According to r2SCAN meta-GGA, Pd4AuSe8 (space group F-43m, cubic) has an Au 5d partial density of states at the Fermi level per eV per Au atom of 0.094, a Pd 4d partial density of states at the Fermi level per eV per Pd atom of 0.42 and a Se 4p partial density of states at the Fermi level per eV per Se atom of 0.45.

At the r2SCAN meta-GGA level, LaAu5Al2 (space group Immm, orthorhombic) shows a La 5d partial density of states at the Fermi level per eV per La atom of 0.62, a La 4f partial density of states at the Fermi level per eV per La atom of 0.11, an Au 5d partial density of states at the Fermi level per eV per Au atom of 0.082 and an Al 3p partial density of states at the Fermi level per eV per Al atom of 0.46.